W9NiC8 (space group P-6m2) by DFT (r2SCAN) => crystal density 15.44 g cm⁻³, E<sub>compound</sub> − E<sub>competing</sub> phases 47 meV/atom, cohesive energy (E<sub>coh</sub>) 7.74 eV atom⁻¹, N(E<sub>F</sub>) 0.16 per eV per atom